Calculations on K8PbTe6 (I-42m) with r2SCAN+rVV10 yield a DOS at EF of 0.23 per eV per atom. Calculations on SrPd5Te2 (Immm, #71) with r2SCAN meta-GGA yield a DOS at EF of 0.53 per eV per atom.